Simulation summary

r2SCAN+rVV10 predicts that R-3m Bi(01-12) on P2/c ZnWO4(010) has a minimum distance across the interface d_min of 3.30 Å and an interface dipole potential step ΔV of -0.25 eV.

r2SCAN+rVV10 gives the NbRh3(100) (Pm-3m)/ZnGa2O4(100) (Fd-3m) interface a minimum distance across the interface d_min of 1.90 Å.

r2SCAN+rVV10 predicts that P-6m2 WN(10-12) on P42/nmc ZrO2(001) has a minimum distance across the interface d_min of 1.87 Å.

r2SCAN+rVV10 gives the IrO2(100) (P42/mnm)/Sr3V2O8(01-12) (R-3m) interface a minimum distance across the interface d_min of 1.99 Å and an interface dipole potential step ΔV of 1.59 eV.

r2SCAN+rVV10 gives the Hf3Al3C5(0001) (P63/mmc)/BeTe(110) (F-43m) interface a minimum distance across the interface d_min of 2.36 Å and an interface dipole potential step ΔV of -1.27 eV.

r2SCAN+rVV10 gives the CuI(110) (F-43m)/Cu2O(110) (Pn-3m) interface a minimum distance across the interface d_min of 1.94 Å.

r2SCAN+rVV10 predicts that the TiTe2(0001) (P-3m1)/CuAlS2(101) (I-42d) interface has a minimum distance across the interface d_min of 2.61 Å and an interface dipole potential step ΔV of -0.351 eV.

r2SCAN+rVV10 predicts that the TiAl(110) (P4/mmm)/SrBiO3(010) (P21/c) interface has a minimum distance across the interface d_min of 1.80 Å and an interface dipole potential step ΔV of -0.153 eV.

r2SCAN+rVV10 predicts that Fm-3m La(100) on Pm-3m KMgF3(100) has a minimum distance across the interface d_min of 2.79 Å and an interface dipole potential step ΔV of 1.20 eV.

r2SCAN+rVV10 predicts that the TiC(100) (Fm-3m)/SrCN2(01-12) (R-3m) interface has a minimum distance across the interface d_min of 2.27 Å and an interface dipole potential step ΔV of 1.30 eV.

r2SCAN+rVV10 predicts that the Pd3Te2(010) (Cmcm)/SiO2(001) (I-42d) interface has a minimum distance across the interface d_min of 2.03 Å and an interface dipole potential step ΔV of -2.73 eV.

r2SCAN+rVV10 gives the MoP(10-10) (P-6m2)/Ca3PN(110) (Pm-3m) interface a minimum distance across the interface d_min of 2.82 Å and an interface dipole potential step ΔV of 3.17 eV.

r2SCAN+rVV10 predicts that R-3c AlF3(10-11) on P41212 SiO2(101), fit 4 has a minimum distance across the interface d_min of 1.67 Å.

r2SCAN+rVV10 predicts that Pm-3m NdHg(100) on Fm-3m MnS(100) has a minimum distance across the interface d_min of 2.77 Å and an interface dipole potential step ΔV of -0.22 eV.

r2SCAN+rVV10 predicts that Fm-3m Ag(100) on P4/nmm LaOBr(001) has a minimum distance across the interface d_min of 3.17 Å and an interface dipole potential step ΔV of 0.662 eV.

r2SCAN+rVV10 predicts that the Ti3Al(10-10) (P63/mmc)/ScN(100) (Fm-3m) interface has a minimum distance across the interface d_min of 1.99 Å and an interface dipole potential step ΔV of 0.48 eV.

r2SCAN+rVV10 gives the ScN(100) (Fm-3m)/SiC(100) (F-43m) interface, lattice match 2 a minimum distance across the interface d_min of 1.46 Å.

r2SCAN+rVV10 gives the Al(111) (Fm-3m)/CaCl2(010) (Pnnm) interface a minimum distance across the interface d_min of 2.49 Å and an interface dipole potential step ΔV of -0.568 eV.

r2SCAN+rVV10 predicts that the Al(100) (Fm-3m)/GaAs(100) (F-43m) interface, lattice match 2 has a minimum distance across the interface d_min of 2.55 Å and an interface dipole potential step ΔV of -1.47 eV.

r2SCAN+rVV10 predicts that the VRh3(110) (Pm-3m)/BAsO4(100) (I-4) interface has a minimum distance across the interface d_min of 1.67 Å and an interface dipole potential step ΔV of -1.77 eV.

r2SCAN+rVV10 predicts that the Al(100) (Fm-3m)/SnSe(010) (Cmcm) interface has a minimum distance across the interface d_min of 2.94 Å and an interface dipole potential step ΔV of 0.219 eV.

r2SCAN+rVV10 gives the ZrSi2(010) (Cmcm)/LaAlO3(01-12) (R-3c) interface, lattice match 3 a minimum distance across the interface d_min of 1.99 Å.

r2SCAN+rVV10 gives the Co(111) (Fm-3m)/ZnS(111)A (F-43m) interface, lattice match 2 a minimum distance across the interface d_min of 2.11 Å and an interface dipole potential step ΔV of -0.532 eV.

r2SCAN+rVV10 gives the YPt2(110) (Fd-3m)/Zn2PN3(100) (Cmc21) interface a minimum distance across the interface d_min of 2.31 Å and an interface dipole potential step ΔV of -0.922 eV.

r2SCAN+rVV10 predicts that the AuZn(110) (Pm-3m)/AgInTe2(110) (I-42d) interface has a minimum distance across the interface d_min of 2.64 Å and an interface dipole potential step ΔV of 0.19 eV.

r2SCAN+rVV10 predicts that the SiO2(100) (P41212)/ZnSe(110) (F-43m) interface has a minimum distance across the interface d_min of 1.84 Å.

r2SCAN+rVV10 predicts that the MgB2(10-10) (P6/mmm)/Zr3GeO8(101) (I-42m) interface has a minimum distance across the interface d_min of 1.42 Å and an interface dipole potential step ΔV of 1.73 eV.

r2SCAN+rVV10 predicts that Pnma TiSi(001) on C2/m In2Si2O7(110) has a minimum distance across the interface d_min of 1.76 Å and an interface dipole potential step ΔV of -0.48 eV.

r2SCAN+rVV10 predicts that the HfO2(001) (P42/nmc)/GeO2(100) (P42/mnm) interface, lattice match 2 has a minimum distance across the interface d_min of 1.77 Å.

r2SCAN+rVV10 gives Im-3m Nb(100) on Pnma NaMgF3(101) a minimum distance across the interface d_min of 2.25 Å and an interface dipole potential step ΔV of 1.13 eV.

r2SCAN+rVV10 gives the NiAl(111) (Pm-3m)/SrN2O6(111) (Pa-3) interface a minimum distance across the interface d_min of 1.77 Å and an interface dipole potential step ΔV of -1.21 eV.

r2SCAN+rVV10 predicts that the Pm(0001) (P63/mmc)/SiO2(101) (P41212) interface has a minimum distance across the interface d_min of 2.37 Å and an interface dipole potential step ΔV of -2.37 eV.